Computed values

compound; symmetry; system; theory; remark; result
Mn3SnP6O24; P1; -; r2SCAN+U; -; "energy above hull 87 meV/atom; density 3.36 g/cm³; formation energy with spin-orbit coupling -2.089 eV/atom"
BaRb2As2O6; C2/m; -; r²SCAN; -; "electron mass (at 2° from c) 0.81 m_e; electron mass (along b) 0.91 m_e; electron mass (at 2° from the normal to the bc plane) 1.7 m_e"
Al3Mo; C2/m; (001) slab, Al-terminated, with Al and Mo beneath; r²SCAN; -; tensile surface stress averaged over directions 1.1 N/m
CrPt; P4/mmm; -; LDA; "not the ground state; doubtful"; lowest optical phonon at the zone centre (negative if imaginary) 171.1 cm⁻¹
Ga3ZnCa3; C2/m; -; r²SCAN; -; "field gradient Vzz (Zn) 4.05 ×10²¹ V/m²; field gradient's asymmetry (Zn) 0.20; quadrupole coupling size (Zn) 11.9 MHz; highest NQR line (Zn) 3.55 MHz"
Zn8Au; I4/mmm; -; r²SCAN; elastically unstable; "elastic constant (C11) 107 GPa; elastic constant (C12) 110 GPa; elastic constant (C13) 76.5 GPa; elastic constant (C33) 138 GPa; elastic constant (C44) -12.3 GPa; elastic constant (C66) 26.5 GPa"
Sn2PbLi8; R-3m; -; r²SCAN; -; states at Fermi level with spin-orbit coupling 0.19 per eV per atom
W3GaAl3Ge2; C2; -; r²SCAN; -; "elastic constant (C44) 78.1 GPa; elastic constant (C55) 89.0 GPa; elastic constant (C66) 134 GPa; elastic constant (C15) 1.2 GPa; elastic constant (C25) 2.8 GPa; elastic constant (C35) 7.6 GPa"
BaGe2; P-3m1; -; HISS; -; lowest optical phonon at the zone centre (negative if imaginary) 102.7 cm⁻¹
ScRbO2; -; (110) film, about 10 Å thick (on the ordered crystal's own axes); r²SCAN; -; computed band gap 3.25 eV
bcc W(110)/Sr2Ta2O7(010); -; -; r2SCAN+rVV10; this method failed a lab check: work of separation; work of separation 1.14 J/m²
GaRb3F6; P-1; -; GGA-PBEsol; -; energy of formation -2.80 eV/atom
O3-VLiO2; -; -; AM05; -; "longitudinal speed of sound 7.70 km/s; transverse speed of sound 4.38 km/s; Debye temperature 715 K"
Al3Co2; P-3m1; -; GGA-PBEsol; -; bulk modulus 150 GPa
AgPd3Sr4; Pmm2; -; r²SCAN; -; "elastic constant (C44) 25.5 GPa; elastic constant (C55) 19.1 GPa; elastic constant (C66) 24.4 GPa"
PtRhNi2; P4/mmm; -; r²SCAN; -; "states at Fermi level with spin-orbit coupling 1.22 per eV per atom; cohesive energy with spin-orbit coupling 4.93 eV/atom"
HfO2; Pca21; Ti on Hf's site next to a vacancy of Hf; HSE; "the host may rearrange around Ti_Hf–v_Hf(0); Ti_Hf–v_Hf can rearrange into a lower defect; v_Hf(0) can rearrange into a lower defect; the host may rearrange around v_Hf(0); v_Hf can rearrange into a lower defect"; binding energy (positive if they attract) (between neutral defects) 0.51 eV
amorphous Ba0.5Si0.5O0.91N0.39/GaN insulator-semiconductor interface; -; -; r2SCAN with hybrid band edges; a learned potential made the glass; hole barrier -0.104 eV
ScLuRb2S4; P-3m1; -; HSE; -; "computed least direct gap 3.74 eV; computed band gap with spin-orbit coupling 2.92 eV"
ScYSe3; C2/m; vacant Sc site, site 2d at 0 0.5 0.5; r2SCAN+rVV10 with HSE06 band edges; further charges may be stable; "zero phonon line (electron capture at charge +1) 1.01 eV; relaxation energy (electron capture at charge +1) 0.70 eV; mean phonon energy (electron capture at charge +1) 19 meV; lower bound on the Huang Rhys factor (electron capture at charge +1) 37.5; classical barrier to nonradiative capture (electron capture at charge +1) 0.03 eV"
OsPb2O5; Immm; -; HSE; -; sizes of the largest moments within atomic spheres (Os) 0.88 μB
Lu4CS3; I4/mmm; -; r2SCAN+SOC; -; energy of formation -1.83 eV/atom
LaYSn2O7; Imma; -; r²SCAN; -; "density 6.50 g/cm³; energy above competing phases 5 meV/atom; cohesive energy 5.96 eV/atom"
PdCa2F6; Cmce; electrons; HSE06 + spin-orbit coupling; The electrons are so heavy that they may hop rather than move in bands, which the calculation assumes; "Seebeck coefficient at 900 K (doping 1e+18 per cm³) -839 μV/K; Seebeck coefficient at 900 K (doping 1e+19 per cm³) -640 μV/K; Seebeck coefficient at 900 K (doping 1e+20 per cm³) -442 μV/K; Seebeck coefficient at 900 K (doping 1e+21 per cm³) -239 μV/K"